Computed values

Crystal & Symmetry & Method & Lowest zone-center optical phonon frequency (negative if imaginary) [1/cm] & Phonon-limited basal-plane resistivity at 300 K [uOhm cm] & Phonon-limited resistivity along the c axis at 300 K [uOhm cm] & λ$_{e}$-ph & Average distance an electron travels between collisions at 300 K [nm] \\
\hline
Nb$_{2}$Ta$_{5}$ & R-3m, rhombohedral & DFT-PBEsol & 79.35 & 16.33 & 17.24 & 1.006 & 3.151 \\